Sr3Ga2As4 in C2/c by r2SCAN + spin-orbit coupling → undoped Seebeck coefficient (best conducting, 600 K) 600 μV/K, undoped Seebeck coefficient (best conducting, 900 K) 436 μV/K, undoped Seebeck coefficient (second, 600 K) -369 μV/K, undoped Seebeck coefficient (second, 900 K) -152 μV/K, undoped Seebeck coefficient (third, 600 K) 16 μV/K, undoped Seebeck coefficient (third, 900 K) 75 μV/K
CaV3(P2O7)2 in P21/c by r2SCAN+U → field gradient Vzz (Ca) -2.57 ×10²¹ V/m², field gradient's asymmetry (Ca) 0.40, quadrupole coupling size (Ca) 2.53 MHz, highest NQR line (Ca) 0.534 MHz
La3Ni2Zn4 in C2/m by r2SCAN meta-GGA → electrons per atom (filled shells, La 5d) 2.6, band centre from the Fermi level (filled shells, La 5d) -2.05 eV, electrons per atom (filled shells, La 4f) 0.2, band centre from the Fermi level (filled shells, La 4f) -1.32 eV, electrons per atom (filled shells, Ni 3d) 8.9, band centre from the Fermi level (filled shells, Ni 3d) -1.68 eV
Be3ZnSeTe3 in R3m by PET-OMAD-S (machine-learned potential) → formation energy -0.41 eV/atom
Ni2Ga2Al in P-3m1, under biaxial strain of +0.5% in the (0001) plane by GGA-PBEsol → lowest optical phonon at the zone centre (negative if imaginary) 146.7 cm⁻¹
NaSi3BO8 in P-1, free holes by r2SCAN + spin-orbit coupling (remark: The holes are so heavy that they may hop rather than move in bands, which the calculation assumes) → highest power factor over relaxation time (300 K) 2.9 ×10¹⁰ W/(m K² s), highest power factor over relaxation time (600 K) 3.5 ×10¹⁰ W/(m K² s), highest power factor over relaxation time (900 K) 4.5 ×10¹⁰ W/(m K² s)
La5Cu4P4O4Cl2 in I4/mmm by r2SCAN meta-GGA → interband ε2 (0.5 eV) 8.2, interband ε2 (0.75 eV) 2.1, interband ε2 (1 eV) 3.7, interband ε2 (1.25 eV) 6.3, interband ε2 (1.5 eV) 3.9, interband ε2 (2 eV) 2.6
Cs2Ni5Al2O6(AsO4)2 in P-1, (001) facet by r2SCAN+U+rVV10 → surface energy 0.17 J/m2
Cs3SbBr6 in P42/m by r2SCAN+rVV10 → shear modulus 8.1 GPa, Young's modulus 20.9 GPa, Poisson ratio 0.29, density 4.40 g/cm³, hydrostatic bulk modulus 16.3 GPa, universal anisotropy index 0.13
wolframite-type MgWO4 in P2/c, Cl on O's site, site 4g at 0.28 0.39 0.06 by r2SCAN with HSE06 band edges (remark: further charges may be stable) → emission width at 300 K (hole capture at charge 0) 0.65 eV
amorphous Ga0.5La0.5O1.09N0.27/4H-SiC by r2SCAN with hybrid band edges (remark: a learned potential made the glass) → hole barrier 1.10 eV
AgPd2S4 in Fd-3m by r2SCAN meta-GGA → absorption of a small sphere in water (400 to 700 nm) 16 μm²/μm³, absorption of a small sphere in water (700 to 1350 nm) 5.3 μm²/μm³
La2CoF8 in C2/m by HSE06 hybrid DFT → calculated band gap 5.02 eV
Ta2O5 in C2221 by HSE06 hybrid DFT → calculated band gap 4.52 eV [observed: Ta2O5 (phase not stated): band gap 3.9 eV]
ScCuAu in Cmcm, (001) surface by r2SCAN+rVV10 → work function 4.20 eV
a-PbO-TeO2 (molar ratio 10:90) by r2SCAN+rVV10 (remark: a learned potential made the glass) → density 5.84 g/cm³
ordered Sr2Sb0.5As0.5 in P4/mmm by r2SCAN+rVV10 → states at the Fermi level 0.44 per eV per atom
Cs2PtSb2 in Cmcm by GGA-PBEsol → electron effective mass 0.27 m_e
wurtzite AlSb, temp. 300 K by r2SCAN+rVV10 → frequency below which heat is carried (50%) 58 cm-1, frequency below which heat is carried (90%) 100 cm-1
YCo4Si2 in P42/mnm, (211) facet by r2SCAN meta-GGA → work function 4.04 eV
calcite-type InBO3, F dopant on an O site, under the most favorable growth conditions for the defect by r2SCAN with HSE06 band edges (remark: further charges may be stable) → formation energy with Fermi level in mid gap -0.12 eV
LiCa2AgCl6 in R3, under 1.5 GPa pressure by N12 (remark: doubtful) → hole mass (harmonic mean over directions) 3.528 m_e
RuGa2(001)/SrF2(111) by r2SCAN+rVV10 → work of separation 0.441 J/m², shortest distance across 2.50 Å, interface dipole 0.956 eV
ordered ZnSe0.75S0.25 in R3m, neutral S vacancy, in the sulfur-rich limit by r2SCAN meta-GGA → formation energy 4.01 eV
BaMg2CdGa in I4mm by PET-MAD-S 1.6 (machine-learned potential) → elastic constant C44 23.22 GPa, Poisson's ratio (Hill average) 0.299, longitudinal speed of sound in a polycrystal 3.526 km/s, transverse speed of sound in a polycrystal 1.887 km/s, elastic Debye temperature 207.7 K
YGaI4 in C2/m, neutral O interstitial, simulation box of 36 atoms by HSE06 hybrid DFT → calculated widest gap near the Fermi level 1.697 eV, calculated gap between filled and empty levels 1.697 eV
La2CoC in Pmmn by r2SCAN + spin-orbit coupling → magnetic anisotropy constant 0.016 MJ/m³, magnetic anisotropy energy 0.0093 meV per magnetic atom
NaZn4AsP2 in R-3m by r2SCAN meta-GGA → electron effective mass 0.27 m_e
C13H10ClI2N in C2/c by r2SCAN+rVV10 → hole mass (at 19° from c) 1.1 m_e, hole mass (at 19° from the normal to the bc plane) 8.0 m_e
ordered InSe0.5S0.5 in Pmn21, nanosheet, 3 monolayers by MACE-MPA-0+D3(BJ) (machine-learned potential) → cleavage energy 0.31 J/m2
Ca2ScPuO6 in P21/c by r2SCAN meta-GGA → energy above hull 21 meV/atom, cohesive energy 6.23 eV/atom, density 5.87 g/cm³, formation energy with spin-orbit coupling -3.420 eV/atom
SrInAlS4 in Cmcm by r2SCAN+rVV10 → distance to the next valence band 0.13 eV